Computed values

monoclinic ZnCd2Hg2Te5 [C2, No. 5], temperature: 900, bands: hse06, carriers: holes, doping: 19 / strained cells' levels (r2SCAN, without spin-orbit coupling) / DP constant for holes: 2.5 eV
orthorhombic CuCsO [Cmcm, No. 63], temperature: 300, bands: hse06, carriers: holes, doping: 19 / strained cells' levels (r2SCAN, without spin-orbit coupling) / DP constant for holes: 2.2 eV